Computed values

With DFT (r2SCAN), we obtain for W5Si (tungsten silicide) (space group #123) a calculated density of 17.15 g/cc, an atomisation energy per atom of 7.33 eV per atom and a DOS at the Fermi level of 0.709 per eV per atom.
Calculations on Ba4PbCl10 (barium lead chloride) (space group #166) with r2SCAN+rVV10 yield a ΔE_hull of 22 meV per atom, an atomisation energy per atom of 4.37 eV per atom, a calculated density of 3.92 g/cc and a heat of formation with spin-orbit effects included of -2.672 eV per atom.
With DFT (r2SCAN), we obtain for the inner-shell 3d electrons of In atoms in In7AlAs8 (indium aluminum arsenide) (space group #216) (reference: indium, in space group 139) a binding energy relative to the valence band maximum of 443.90 eV, a BE shift of 0.00 eV, an initial-state shift of -0.54 eV and a core-level shift due to final-state effects of 0.54 eV.
Calculations on RbBe2B2O4(BO3) (space group #31) with DFT (r2SCAN) (remark: signs depend on the cell's orientation) yield a NLO coefficient d33 of 0.61 pm/V, a NLO coefficient d32 of -0.32 pm/V and a NLO coefficient d31 of -0.09 pm/V.
Calculations on Sr7CaPd2O12 (strontium calcium palladium oxide) (space group #155) with DFT (r2SCAN) yield a u_rms of Sr along c at 298 K of 0.076 Å, a r.m.s. amplitude of thermal vibration of Sr transverse to the c-axis at T = 298 K of 0.078 Å, a u_rms of Ca along c at 298 K of 0.065 Å, a r.m.s. amplitude of thermal vibration of Ca transverse to the c-axis at T = 298 K of 0.079 Å, a u_rms of Pd along c at 298 K of 0.055 Å and a r.m.s. amplitude of thermal vibration of Pd transverse to the c-axis at T = 298 K of 0.057 Å.
With r2SCAN+U+rVV10, we obtain for Mg3NiO4 (magnesium nickel oxide) (space group #221) a shear modulus μ of 131 GPa and a Young's modulus E of 316 GPa.
Calculations on the Au-In-Sn compound AuIn2Sn (space group #164) with DFT-PBEsol yield a magnetic moment of 0.00 Bohr magnetons per atom.
Calculations on Sc2SnSe4 (scandium tin selenide) (space group #227) with r2SCAN+rVV10 yield a calculated bandgap energy of 0.69 eV.
Calculations on yavapaiite-type BaGe(PO4)2 with hybrid DFT (HSE06) yield a clamped-ion dielectric permittivity ε(∞) of 2.74, a n of 1.66, an optical anisotropy Δn of 0.031, a sub-bandgap reflectance of 0.061 and an optical polarizability of 13.7 Å³ per formula unit.
With PBEsol+D3(BJ), we obtain for the (010) surface of Cs2Se (space group Fdd2) (14.4 Å film) (remark: doubtful: it includes the strain energy of another functional's geometry) a surface energy γ of 0.24 J/m^2.
With DFT (r2SCAN), we obtain for the 151Eu Mössbauer spectrum of K3EuV2O8 (space group P21/m) a δ(Eu) relative to EuF3 of 1.2 mm/s.
Calculations on YIn2S3 (yttrium indium sulfide) (space group #164) with PET-OMat-S (machine-learned potential) yield an E_f of -1.04 eV per atom.